[r²SCAN+rVV10] bcc Mo(110)/cubic ZrO₂(111) interface: shortest distance across the interface = 2.10 angstrom, dipole potential step across the interface = 0.56 eV
[r²SCAN] Y₆IrIn₂ (Amm2, no. 38): calculated E_g^SOC = 0.00 eV
[HSE] ordered LaTe₀.₅S₀.₅ (R3̄m, no. 166): calculated bandgap = 0.00 eV
[r²SCAN] Cu2Si (Immm): mean atomic volume = 11.9 Å^3/atom